Calculations on L12 MnNi3 (space group Pm-3m) with DFT (PBE) yield a unit cell volume (4 atoms) of 45.37 Å³.
Calculations on cubic In₃Tm (space group Pm3̄m) with PBE+D3 yield a cell volume (4 atoms) of 94.48 Å³.
Calculations on cubic GaFeMn₂ (space group F4̄3m) with HSE12 (remark: doubtful) yield a volume of the conventional unit cell (Z = 4) of 249.8 Å³.
Calculations on cubic Zn₃Sb₄O₆F₆ (space group I4̄3m) with DFT (r2SCAN) yield a cell volume of 544.5 Å³, a number of atoms in the cell of 38 and a volume per atom of 14.33 Å³.
Calculations on Cu2BiAlOSe3 (space group P1) with DFT (LDA) yield a unit-cell volume of 157.2 Å³ and a number of formula units Z of 1.
With DFT (r2SCAN), we obtain for Mn4GaAl5 (space group C2/m) a volume of the unit cell of 302.4 Å³, a number of atoms in the cell of 20 and a volume per atom of 15.12 Å³.
Calculations on rhombohedral InS₉ (space group R3̄) with hybrid DFT (HSE06) yield a unit-cell volume (hexagonal axes) of 1493 Å³ and a number of atoms in the cell of 60.
With DFT (r2SCAN), we obtain for monoclinic Ti₄CaSr₃O₁₂ (space group C2) a volume of the conventional unit cell (40 atoms) of 470.4 Å³.